DFT results

When the (112) surface plane of YPt$_5$Si (P4/mmm, No. 123) is calculated with r²SCAN, the vacuum work function is 4.81 eV. When the (010) surface of Y7Ru2Te2 (Imm2) (ending in half a plane of YTe2 over Y) is calculated with r²SCAN, the vacuum work function is 3.62 eV. We ran GGA-PBEsol on the (10$\bar{1}$4) surface plane of RaAcS$_2$ (R$\bar{3}$m, No. 166) and found that its vacuum work function is 1.82 eV. We ran r²SCAN on the (001) surface plane of Pt$_2$PdSn (P4/mmm, No. 123) (top layer a half layer of PdSn, then 2 Pt) and found that its vacuum work function is 4.25 eV.